First-principles data

r2SCAN+U predicts that monoclinic NpIn2Br4Cl2 [C2/m, monoclinic] has a total magnetic moment per formula unit of 3.00 μB.